- C1b MnPtSb: PBE magnetic moment 4.04 μB/formula unit
- PuHgBi<sub>2</sub> (space group P4/nmm, no. 129): r²SCAN magnetic moment 0.00 μB/formula unit